Crystal  Space group  Theory  ωp [eV]  Root-mean-square Fermi velocity [×10⁵ m/s]  ρλ [×10⁻¹⁶ Ω m²]  Lowest Drude plasma frequency [eV]  Plasma frequency along the direction where it is highest [eV]  ρλ product along the best axis [×10⁻¹⁶ Ω m²]
V4Mn2Fe3  P-3m1  r2SCAN  3.19  3.31  17.6  2.65  3.43  16.0
Ba2Au3Ga  #69  r2SCAN  3.22  4.02  21.8  2.43  3.83  16.8
Hf3ZrCo2  #42  r2SCAN  2.57  2.55  20.1  2.49  2.70  18.6
Sr2PdPtGa4  #38  r2SCAN  4.25  5.85  17.1  3.77  4.69  13.9
W2AlSi3  #99  r2SCAN  3.57  4.57  18.4  2.28  4.06  14.4
Ca2RhGa3  P63/mmc  r2SCAN  4.05  5.50  17.2  3.70  4.22  15.4
Lu2Ni3B6  Cmmm  r2SCAN  3.42  3.60  17.1  2.78  3.71  14.2
ScMoGe  Pnma  r2SCAN  2.98  3.67  21.1  2.43  3.57  14.1